Simulation summary

compound & symmetry & system & functional & remark & result \\
\hline
Fe5B3 & I4/mcm & (001) surface, ending in 2 Fe over FeB2 & r²SCAN & - & electron work function 4.31 eV \\
AgRb$_2$Sb & #63 & - & HSE & - & computed E$_{gap}$ 1.79 eV \\
BaPbSrCaTe4 & P2/m & - & HSE & doubtful & m$_e$* 0.26 m_e \\
Au$_2$PtBa$_2$ & #12 & - & r²SCAN & - & ε$_2$ at 0.5 eV excluding the intraband (Drude) term 20; ε$_2$ at 0.75 eV excluding the intraband (Drude) term 18; ε$_2$ at 1 eV excluding the intraband (Drude) term 17; ε$_2$ at 1.25 eV excluding the intraband (Drude) term 13; ε$_2$ at 1.5 eV excluding the intraband (Drude) term 12; ε$_2$ at 2 eV excluding the intraband (Drude) term 11 \\
ZnBa$_2$F$_6$ & #64 & - & r²SCAN & - & Zn NQCC (absolute value) 18.6 MHz; highest NQR transition frequency for Zn 5.57 MHz \\
Mn$_3$W$_2$Si (10$\bar{1}$0) & #194 & - & r²SCAN & - & E$_{surf}$ 2.51 J/m^2 \\
ZnCuRbF$_6$ & #74 & - & r²SCAN & - & electron mass parallel to the b-axis 1.8 m_e; effective electron mass in the c direction 6.0 m_e; m$_e$*[100] 7.8 m_e \\
NpSr$_2$Rb$_3$O$_6$ & #12 & - & r2SCAN+U & - & Rb 4p electron count per atom (filled states) 5.9; VBM-referenced center of mass of the occupied Rb 4p partial DOS -11.52 eV; Np 6d electron count per atom (filled states) 1.7; VBM-referenced center of mass of the occupied Np 6d partial DOS -3.46 eV; Np 5f electron count per atom (filled states) 3.6; VBM-referenced center of mass of the occupied Np 5f partial DOS -1.60 eV \\
Al$_7$Sr$_6$O$_{16}$ & #220 & - & r²SCAN & - & Al 3p electron count per atom (filled states) 0.7; barycentre of the filled part of the Al 3p band referenced to the Fermi energy -7.27 eV; O 2p electron count per atom (filled states) 5.3; barycentre of the filled part of the O 2p band referenced to the Fermi energy -6.32 eV \\
Cs3SrNp2O9 & P3m1 & - & r2SCAN+U & - & J$_s$ 0.044 T \\
Hg$_2$AgLiBr$_6$ & #148 & - & r2SCAN+rVV10 & - & energy above the convex hull 30 meV per atom; cohesive energy per atom 2.25 eV/atom; density ρ 6.03 g/cm3; formation energy with SOC -0.726 eV/atom \\
SnPO$_3$F & #14 & praseodymium-on-tin substitution & r2SCAN+rVV10 with HSE06 band edges & 4f levels left out & E(+/0) - E$_{VBM}$ 3.10 eV; donor ionization energy (+/0) 1.36 eV \\
Ag$_{0.733}$Cu$_{1.267}$ZnSnS$_4$ & #121 & randomly substituted solid solution & HSE & - & computed E$_{gap}$ 1.12 eV \\
Zr2VFe3 & R-3m & - & r²SCAN & - & magnetization M 0.65 Bohr magnetons per atom \\
Ta3W2Cr & Cmmm & - & r²SCAN & - & g(E$_F$) 0.74 per eV per atom \\
LaTeCl & P4/nmm & - & QSGW & - & computed E$_{gap}$ 1.67 eV \\
SnPd$_3$Mg$_2$ & #65 & - & r²SCAN & - & B$_0$ 115 GPa \\
MgTe & Fm-3m & - & r2SCAN+rVV10 & - & m$_e$* 0.24 m_e \\
CaMgRhIn3 & Pmma & - & r²SCAN & - & atomic volume 22.3 A^3/atom \\
Tl$_4$OBrCl & #11 & - & r2SCAN+rVV10 & - & average Bader volume of Tl 31.0 Å³; average Bader volume of O 15.3 Å³; average Bader volume of Br 36.3 Å³; average Bader volume of Cl 30.1 Å³ \\
CuCaGe$_3$ & #10 & - & r²SCAN & - & density ρ 5.55 g/cm3 \\
langasite-type NbGa$_3$Ba$_3$Si$_2$O$_{14}$ & - & - & r²SCAN & - & 1D u$_{rms}$(Ba) at 298 K 0.086 Å; 1D u$_{rms}$(Ga) at 298 K 0.073 Å; 1D u$_{rms}$(Nb) at 298 K 0.071 Å; 1D u$_{rms}$(Si) at 298 K 0.072 Å; 1D u$_{rms}$(O) at 298 K 0.098 Å \\
Sr2Fe2OS2F2 & I4/mmm & at 300 K & r²SCAN & - & cubic force at classical thermal amplitudes (% of harmonic) 20; 4ph percentage of the scattering rate of heat-carrying modes 18; 100 × κ$_C$/(κ$_P$ + κ$_C$) 10 \\
ZnCo$_4$Si$_3$ & #146 & - & r²SCAN & - & modulus of rigidity 122 GPa; E-modulus 307 GPa; transverse contraction ratio 0.26; density ρ 7.29 g/cm3; bulk modulus −V(∂P/∂V) 212 GPa; A^U 0.02 \\
MgZr2As2 & P4/mbm & - & r²SCAN & - & reflectance trough wavelength 550 nm; reflectivity at the dip 44 % \\
SnPdSe$_4$ & #10 & freestanding sheet, 1 layer & r2SCAN+D3(BJ) & - & energy of cleavage 0.40 J/m^2 \\
Sn$_3$Pt$_4$PdCa$_2$ & #115 & - & r²SCAN & - & free-carrier plasma frequency 3.82 eV; square root of the mean-square Fermi velocity 5.66 ×10⁵ m/s; λ × ρ$_0$ 19.9 ×10⁻¹⁶ Ω m²; minimum plasma energy ħω_p 3.81 eV; maximum plasma frequency 3.84 eV; ρλ product along the best axis 19.5 ×10⁻¹⁶ Ω m² \\
Tl$_3$Mg$_5$ & #65 & - & r²SCAN & - & atomic volume 23.2 A^3/atom \\
NiAs-type SnIr (0001) & #194 & top layer a half-occupied layer of Ir, then Sn & r²SCAN & - & mean of the two principal surface stresses (tension positive) 0.4 N/m \\
Ta6Ru5Pt & Immm & - & r²SCAN & - & ε$_2$ at 0.5 eV excluding the intraband (Drude) term 98; ε$_2$ at 0.75 eV excluding the intraband (Drude) term 48; ε$_2$ at 1 eV excluding the intraband (Drude) term 25; ε$_2$ at 1.25 eV excluding the intraband (Drude) term 17; ε$_2$ at 1.5 eV excluding the intraband (Drude) term 18; ε$_2$ at 2 eV excluding the intraband (Drude) term 25 \\
monoclinic InGa$_3$N$_4$(010) [wurtzite (11-20)] grown on orthorhombic AlInN$_2$(100) [wurtzite (11-20)] & - & - & r2SCAN+rVV10 with HSE06 band edges & - & valence band step from AlInN$_2$ to InGa$_3$N$_4$ 0.295 eV; conduction band step from AlInN$_2$ to InGa$_3$N$_4$ -0.0326 eV \\
Ti2Zr2TeSSe6 & Pm, #6 & (1+1) SL & r2SCAN+D3(BJ) & - & atomic volume 24.4 A^3/atom \\